Calculated properties

| compound | space group | case | functional | remark | result |
|---|---|---|---|---|---|
| rhombohedral Fr2LiAl3F12 | R-3m, #166 | - | r2SCAN meta-GGA | - | mean Bader basin volume (Fr) 37.1 Å³; mean Bader basin volume (Li) 3.1 Å³; mean Bader basin volume (Al) 3.0 Å³; mean Bader basin volume (F) 13.6 Å³ |
| rhombohedral copper indium sulfide | R3m, #160 | - | r2SCAN meta-GGA | - | elastic constant (C11) 112 GPa; elastic constant (C12) 55.7 GPa; elastic constant (C13) 38.6 GPa; elastic constant (C33) 119 GPa; elastic constant (C44) 15.8 GPa; elastic constant (C14) -7.7 GPa |
| CrGe4 | P4/mmm | - | r2SCAN meta-GGA | - | volume 17.6 Å³/atom |
| Sr2Ag3ZnGa4 | P-4m2 | - | r2SCAN meta-GGA | - | electrons per atom (filled shells, Ag 4d) 9.7; band centre from the Fermi level (filled shells, Ag 4d) -5.31 eV; electrons per atom (filled shells, Zn 3d) 10; band centre from the Fermi level (filled shells, Zn 3d) -7.38 eV; electrons per atom (filled shells, Ga 4s) 1.5; band centre from the Fermi level (filled shells, Ga 4s) -6.15 eV |
| Tl2HfSi2O7 | P21/m | - | r2SCAN meta-GGA | - | mean Bader basin volume (Tl) 26.8 Å³; mean Bader basin volume (Hf) 9.9 Å³; mean Bader basin volume (Si) 2.7 Å³; mean Bader basin volume (O) 15.1 Å³ |
| trigonal Na2Tl7 | P-31m, #162 | - | r2SCAN meta-GGA | - | interband ε2 (0.5 eV) 110; interband ε2 (0.75 eV) 89; interband ε2 (1 eV) 60; interband ε2 (1.25 eV) 35; interband ε2 (1.5 eV) 27; interband ε2 (2 eV) 15 |
| tetragonal Mg6ZnMnO8 | P4/mmm, #123 | - | r²SCAN+U | - | isochoric specific heat at 298 K 0.782 J/(g K) |
| tetragonal HgCdS2 | P-4m2, #115 | - | HSE06 + SOC | - | undoped Seebeck coefficient with scattering by density of states (900 K) -650 μV/K |
| triclinic C9H9CuIN3 | P-1, #2 | - | r²SCAN+rVV10 | - | bulk over shear modulus 2.33; longitudinal sound speed 3.02 km/s; transverse sound speed 1.58 km/s; mean sound speed 1.76 km/s; Debye temperature 237 K; minimum lattice thermal conductivity 0.70 W/(m K) |
| monoclinic LiC2O2 | C2/m, #12 | nitrogen substitutional on oxygen, site 4h at 0 0.26 0.5 | r²SCAN with HSE06 band edges | - | transition level above valence band (0/-1) 2.65 eV; transition level below conduction band (0/-1) 1.05 eV |
| rhombohedral NaBa3OsO6 | R-3c, #167 | - | r2SCAN meta-GGA | - | energy of formation -2.37 eV/atom |
| monoclinic Pd4Pt3Au | C2/m, #12 | - | r2SCAN meta-GGA | - | volume 15.4 Å³/atom |
| L12 LuPt3 | Pm-3m, #221 | - | r2SCAN meta-GGA | - | nearest neighbours (Lu–Pt) 2.87 Å |
| melt-quenched amorphous silicon-carbon-nitrogen-oxygen (26 at.% Si, 53 at.% C, 14 at.% N and 7 at.% O, ρ = 2.955 g/cm³) | - | - | r²SCAN+rVV10 | a learned potential made the glass; this method failed its lab check; its conductivities tend to be low | Allen-Feldman thermal conductivity (100 K) 0.443 W/(m K); Allen-Feldman thermal conductivity (150 K) 0.741 W/(m K); Allen-Feldman thermal conductivity (200 K) 0.983 W/(m K); Allen-Feldman thermal conductivity (250 K) 1.17 W/(m K); Allen-Feldman thermal conductivity (400 K) 1.49 W/(m K); Allen-Feldman thermal conductivity (500 K) 1.61 W/(m K) |
| C16H6Cl2N4 | P21/c | at 2 GPa | r²SCAN+D3(BJ) | - | mean electron mass 1.88 m_e |
| TaNbO2N2 | C2/m | - | r2SCAN meta-GGA | - | electrons per atom (filled shells, N 2p) 4.1; band centre from the valence band top (filled shells, N 2p) -2.20 eV |
| TlCaBiCl6 | P-31c | - | r²SCAN+rVV10 | - | electron mass (in the ab plane) 1.6 m_e; electron mass (along c) 1.4 m_e |
| amorphous Si51Sr34Al15 oxide | - | - | r²SCAN+rVV10 | a learned potential made the glass | density 3.281 g/cm³; Young's modulus 65.206 GPa; mean coordination of the cations 5.021; mean bond length 2.111 Å; formation energy -3.179 eV/atom |
| orthorhombic LuOsB4 | Pbam, #55 | - | r2SCAN meta-GGA | - | colour CIELAB (L*) 69; colour CIELAB (a*) 1; colour CIELAB (b*) -2; colour CIELAB (C*) 2 |
| SiCl4 | I-43m | at 1.5 GPa | HSE06+D3 | - | calculated band gap 7.20 eV |
| Y2C(0001) deposited on CdTe(110) | - | - | r²SCAN+rVV10 | this method failed a lab check: work of separation | work of separation 1.91 J/m² |
| CaRhZnSi2 | I-4m2 | - | r2SCAN meta-GGA | - | shear modulus 53.6 GPa; Young's modulus 138 GPa; Poisson ratio 0.29; density 5.21 g/cm³; hydrostatic bulk modulus 110 GPa; universal anisotropy index 0.21 |
| non-crystalline (Ti$_{0.83}$Zr$_{0.17}$)O$_{2}$ | - | - | r²SCAN+rVV10 | a learned potential made the glass | electronic dielectric constant 5.68; static dielectric constant 32.6 |
| rhombohedral Sn3As2Te2S4 | R-3m, #166 | p-type transport | HSE06 + SOC | - | Seebeck coefficient at 600 K (doping 1e+18 per cm³) 88 μV/K; Seebeck coefficient at 600 K (doping 1e+19 per cm³) 266 μV/K; Seebeck coefficient at 600 K (doping 1e+20 per cm³) 177 μV/K |
| P63/mmc AuSn(0001) on P21 HfZrO4(001) [ferroelectric hafnia (100)] | - | - | r²SCAN+rVV10 | - | shortest distance across 2.26 Å |
| monoclinic Rb2MnP4O12 | P21/c, #14 | - | r²SCAN+U | - | energy above hull 0.0 meV/atom; density 3.18 g/cm³ |
| trigonal Cs3NaHg2Cl8 | P-3m1, #164 | - | r²SCAN+rVV10 | - | mean Bader charge (Cs) 0.88 e; mean Bader charge (Na) 0.88 e; mean Bader charge (Hg) 0.88 e; mean Bader charge (Cl) -0.66 e |
| orthorhombic potassium digermanate | Pbcn, #60 | no spin | r²SCAN+U+rVV10 | - | energy of formation -1.94 eV/atom |
| NiRhSn4 | I4/mcm | - | r2SCAN meta-GGA | - | calculated band gap 0.00 eV |
| rhombohedral sodium gallate | R-3m, #166 | at 600 K | r2SCAN meta-GGA | - | lattice thermal conductivity 5.7 W/(m K); isotopically pure lattice thermal conductivity 5.8 W/(m K); lattice thermal conductivity in 100 nm grains 4.8 W/(m K); lattice thermal diffusivity 1.5 mm²/s; isochoric heat capacity 3.81 MJ/(m³ K); heat capacity weighted anharmonic linewidth percent of frequency 5.4 |
| trigonal Na6Cd2O2(O2)3 | P3m1, #156 | - | r²SCAN+rVV10 | - | energy of formation -1.18 eV/atom |
| trigonal FrVMo2O8 | P-3m1, #164 | - | r²SCAN+U shifted to the HSE06 gap | - | refractive index at 589 nm (across c) 1.96; refractive index at 589 nm (along c) 1.92 |